Simulation summary

Cs4Mg3F10 in Cmce; r2SCAN; average electron effective mass 0.50 m0
BaCaTiSnO₆ in F-43m; r2SCAN (remark: doubtful); average electron effective mass 3.25 m0
LiGaSeS in I2₁2₁2₁; WC; average electron effective mass 0.27 m0
CaPb₂O₅ in P-1; MGGAC; average electron effective mass 0.31 m0
SnBr₂ in Pnma, -1.5% uniaxial strain parallel to [001]; MS1; average electron effective mass 0.58 m0
LaFI₂ in R3m; rev-vdW-DF2 (remark: doubtful: two programs disagree under rev-vdW-DF2); average electron effective mass 1.59 m0
Cu₂AlBSe₄ in I-4; PBEsol; average electron effective mass 0.13 m0
RbMgP₃O₆ in R3; r²SCAN+D3(BJ)-ATM (remark: doubtful); average electron effective mass 1.30 m0
AcCuOS in P4/nmm; r2SCAN; average electron effective mass 0.48 m0
ordered YAgSe₁.₅S₀.₅ in Cm; r2SCAN; average electron effective mass 0.44 m0
Cs₂B₁₂H₁₂ in Fm-3; r2SCAN; average electron effective mass 0.57 m0
B7NP6 in R3m; r2SCAN (remark: doubtful); average electron effective mass 0.37 m0
Cs₂NaPCl₆ in Fm-3m; r²SCAN+rVV10; average electron effective mass 0.58 m0
Rb₂KNbOF₅ in I4mm; r2SCAN; average electron effective mass 8.70 m0
ScPaGe₂O₈ in I-4m2; r2SCAN; average electron effective mass 35.00 m0
Ac₂NHTe in I-4m2; r2SCAN; average electron effective mass 0.59 m0